First-principles data

Calculations on trigonal ZnGeSe<sub>2</sub> [P3m1] with r2SCAN+rVV10 yield an energy spacing of the two uppermost valence bands of 0.94 eV.
Calculations on Ba2PdSi [Amm2] with HSE06 yield a calculated bandgap energy of 0.00 eV.